{"formula": "F₅MnV", "sg": "C2/c", "xc": "r2SCAN+U shifted to the HSE06 gap", "refractive index at long wavelengths": 1.52, "electronic permittivity": 2.32, "refractive index at 589 nm": 1.54, "birefringence at long wavelengths": 0.098, "birefringence at 589 nm": 0.109, "Abbe number": 49}